With DFT-PBE, we obtain for monoclinic SnSiO4 in C2 a unit cell volume of 438.8 Å³, a number of atoms in the cell of 24 and a volume per atom of 18.28 Å³.

With DFT-PBEsol, we obtain for SrPd2GaAl in I-4m2 a unit cell volume (10 atoms) of 197.3 Å³ and a volume per atom of 19.73 Å³.

Calculations on Li4GaBr5 in P3m1 with r²SCAN+rVV10 yield a unit cell volume of 536.2 Å³, a number of formula units Z of 2 and a volume per atom of 26.81 Å³.

Calculations on hexagonal VCrRh2B2 in P-62m with DFT-PBE yield a unit cell volume of 192.6 Å³ and a number of formula units Z of 3.

With DFT-r2SCAN, we obtain for rhombohedral WTa2Co in R-3m a volume of the conventional unit cell (hexagonal axes, 12 atoms) of 191.0 Å³.

With SevenNet-l3i5+D3(BJ) (machine-learned potential), we obtain for hexagonal BaGaBO3H2 in P6_3/m a volume of the unit cell of 196.2 Å³ and a number of atoms in the cell of 16.

Calculations on triclinic PdZrO3 in P-1 with DFT-r2SCAN yield a volume of the unit cell (80 atoms) of 957.6 Å³.

With r²SCANh, we obtain for triclinic Ag11Hg6Ge6SbS24 in P1 a unit-cell volume of 1123 Å³ and a number of atoms in the cell of 48.

With revTPSS, we obtain for cubic TaNi2 in Fd-3m a unit cell volume of 299.2 Å³ and a number of atoms in the cell of 24.

With DFT-r2SCAN, we obtain for CrPb2 in P6222 (remark: not the ground state) a cell volume (Z = 3) of 233.5 Å³.

Calculations on cubic ytterbium hexaboride in Pm-3m with DFT-r2SCAN yield a unit cell volume of 69.44 Å³ and a number of formula units Z of 1.

Calculations on tetragonal GaAl4N2P3 in I-4m2 with PBE0 yield a volume of the conventional unit cell (20 atoms) of 314.3 Å³ and a volume per atom of 15.71 Å³.